We ran r2SCAN with HSE06 band edges on the point defect Va(Mg) in MgZn2S3 (Imm2, No. 44) and found that its (-/2-) charge transition level above the VBM is 1.68 eV and its (-/2-) charge transition level below the CBM is 2.01 eV. We ran r²SCAN on the Ta(Hf)-Va(Zr) associate in HZO (Pc, No. 7) (an ordered alloy) (remark: Ta_Hf–v_Zr can rearrange into a lower defect) and found that its (-/3-) charge transition level above the VBM is 0.96 eV and its (3-/4-) charge transition level above the VBM is 4.48 eV. When the point defect Va(O) in tetragonal lanthanum oxyfluoride is calculated with HSE06, the (2+/+) charge transition level above the VBM is 3.69 eV, the (2+/+) charge transition level below the CBM is 2.68 eV, the (+/0) charge transition level above the VBM is 4.71 eV, the (+/0) charge transition level below the CBM is 1.65 eV, the (0/-) charge transition level above the VBM is 5.65 eV and the (0/-) charge transition level below the CBM is 0.72 eV. When the point defect Se(Al) in a-AlO (atomic ratio Al:O = 40:60) (mean over sites) is calculated with HSE06 (remark: this method failed its lab check; a learned potential made the glass), the (3+/2+) charge transition level above the VBM is 0.22 eV, the (3+/2+) charge transition level below the CBM is 5.24 eV, the (2+/+) charge transition level above the VBM is 0.25 eV, the (2+/+) charge transition level below the CBM is 5.22 eV, the (+/0) charge transition level above the VBM is 2.97 eV and the (+/0) charge transition level below the CBM is 2.50 eV. We ran DD-RSH-CAM on the point defect Va(O) in Hf3TiO8 (P-1, No. 2) (site 2i at 0.43 0.66 0.92) (remark: further charges may be stable) and found that its (2+/+) charge transition level above the VBM is 4.69 eV, its (2+/+) charge transition level below the CBM is 1.22 eV, its (+/0) charge transition level above the VBM is 4.86 eV and its (+/0) charge transition level below the CBM is 1.06 eV. We ran DD-RSH-CAM on the point defect C(O) in alpha-PbO2-type tin dioxide (Pbcn, No. 60) (remark: further charges may be stable) and found that its (0/-) charge transition level above the VBM is 3.80 eV and its (0/-) charge transition level below the CBM is 0.52 eV. When the point defect H(i) in BaSbO2Cl (Cmcm, No. 63) is calculated with r2SCAN with HSE06 band edges, the (+/-) charge transition level above the VBM is 2.47 eV and the (+/-) charge transition level below the CBM is 1.51 eV. We ran r2SCAN with HSE06 band edges on the point defect Hf(Cu) in Cu2HfTe2Se (C2/m, No. 12) (site 4i at 0.05 0 0.16) and found that its (2+/+) charge transition level above the VBM is 0.12 eV, its (2+/+) charge transition level below the CBM is 0.76 eV, its (+/0) charge transition level above the VBM is 0.63 eV and its (+/0) charge transition level below the CBM is 0.26 eV.